DFT results

| Formula | Symmetry | Theory | Result |
|---|---|---|---|
| C10H9BrN4S | P-1 | r²SCAN+rVV10 | 3p orbital population per S atom (occupied states) 4.4; S 3p-band center vs. VBM (occupied states) -1.51 eV; 4p orbital population per Br atom (occupied states) 5.0; Br 4p-band center vs. VBM (occupied states) -2.63 eV |
| Cu2Pt3Pd4 | C2/m | r2SCAN | unscreened Drude plasma energy 4.78 eV; lowest bare plasma energy over all polarisations 3.55 eV; energy of the lowest-lying plasmon 23.54 eV; −Re(ε)/Im(ε) at a wavelength of 633 nm 0.71; solar energy absorption of an opaque layer 27 %; luminous transmittance T_lum for a 10 nm thin film 21 % |